{"compound": "CoCsO4P", "space_group": "P21/c, no. 14", "method": "HSE06", "calculated smallest direct gap [eV]": 4.97}